DFT results

Task: estimate the SevenNet-l3i5 (machine-learned potential) result for VNbO4 (Cmmm).
Answer: volume of the unit cell 139.4 Å³ and number of formula units Z 2

Q: What does r2SCAN+rVV10 give for La6Ge2I5Br2 (C2/m, monoclinic)?
A: The volume of the unit cell is 1107 Å³ and the number of formula units Z is 2.

Q: What does DFT-HSE06 give for BaSrCa2Sn2 (Pmn21)?
A: The unit cell volume is 442.1 Å³, the number of formula units Z is 2 and the volume per atom is 36.84 Å³.

Task: estimate the SevenNet-l3i5 (machine-learned potential) result for La2YIn3SeS5 (Cm, monoclinic).
Answer: unit cell volume 699.4 Å³, number of formula units Z 2 and volume per atom 29.14 Å³

Q: What does DFT-r2SCAN give for intermetallic Cu2MnIn (Fm-3m, cubic)?
A: The unit-cell volume (Z = 4) is 235.0 Å³.

Q: What does DFT-PBEsol give for intermetallic HfZr2Ag3 (I4/mmm, tetragonal)?
A: The unit-cell volume is 451.1 Å³, the number of formula units Z is 4 and the volume per atom is 18.79 Å³.

Q: What does r2SCAN+rVV10 give for ZrTiS6 (zirconium titanium sulfide) (Pm, monoclinic)?
A: The volume of the unit cell (8 atoms) is 158.3 Å³ and the volume per atom is 19.79 Å³.

Q: What does DFT-r2SCAN give for Cu2FeGaS4 (copper iron gallium sulfide) (I-42m, tetragonal)?
A: The unit cell volume (16 atoms) is 294.6 Å³.

Task: estimate the r2SCAN+U+rVV10 result for Mn(SO4)2 (C2/m).
Answer: unit cell volume 253.9 Å³, number of formula units Z 2 and volume per atom 11.54 Å³

Q: What does PET-OMat-S (machine-learned potential) give for rock-salt CrN (remark: not the ground state)?
A: The unit cell volume is 70.34 Å³, the number of formula units Z is 4 and the volume per atom is 8.793 Å³.

Task: estimate the DFT-r2SCAN result for MgZnGe2O6 (C2/c, monoclinic).
Answer: cell volume 442.0 Å³ and number of formula units Z 4

Task: estimate the PET-OMat-S (machine-learned potential) result for Cs2CuO2 (I4/mmm).
Answer: unit cell volume 270.3 Å³, number of formula units Z 2 and volume per atom 27.03 Å³

Q: What does r2SCAN+rVV10 give for Rb2LiDyBr6 (rubidium lithium dysprosium bromide) (Fm-3m, cubic)?
A: The cell volume (40 atoms) is 1277 Å³ and the volume per atom is 31.92 Å³.

Task: estimate the DFT (LDA) result for rammelsbergite (NiAs2) (Pnnm, orthorhombic).
Answer: unit-cell volume 95.08 Å³ and number of formula units Z 2

Task: estimate the r2SCAN+D3(BJ) result for GaSeI (P2_1/m, monoclinic).
Answer: unit cell volume (Z = 2) 194.2 Å³

Q: What does revTPSS give for Mn2Al3Si3O11(OH)3 (P21/m)?
A: The cell volume V is 459.5 Å³ and the number of formula units Z is 2.